Computed values

In4AlNSb4 (R3m) by optB88-vdW (remark: doubtful: it includes the strain energy of another functional's geometry) => formation energy 0.09 eV per atom
Hf₂SeS₅ (No. 6) by r2SCAN+rVV10 => formation energy -1.36 eV per atom
ZrPt₈Al₂ (No. 71) by r2SCAN => formation energy -0.84 eV per atom
MgRh2Bi (I4/mmm) by r2SCAN => formation energy -0.31 eV per atom
CrMn₄Ru (No. 5) by r2SCAN => formation energy 0.14 eV per atom
In2Ga2S3Se (Cm) by MS-B86bl (remark: doubtful: it includes the strain energy of another functional's geometry) => formation energy -0.50 eV per atom
Y2TiHf3Ir6 (Immm) by HSE06 => formation energy -0.95 eV per atom
CBiO₃ (No. 166) by optPBE-vdW => formation energy -1.38 eV per atom
ScCuAuZn (No. 216) by r2SCAN => formation energy -0.44 eV per atom
Zn₄Ga₇O₄N₇HF (No. 31) by HSE06+D3 => formation energy -1.05 eV per atom
Y₅Pt₂In (No. 140) by r2SCAN => formation energy -0.91 eV per atom
Ba2TiNbO6 (P4/mmm) by r2SCAN+rVV10 (remark: doubtful: it includes the strain energy of another functional's geometry) => formation energy -3.34 eV per atom